Computed values

[r2SCAN] Y3CuSnSe7 (space group P6_3, #173): volume of the conventional unit cell (Z = 2) = 587.0 Å³
[r2SCAN] L21 TiMnRh2: volume of the conventional unit cell = 229.3 Å³, number of formula units Z = 4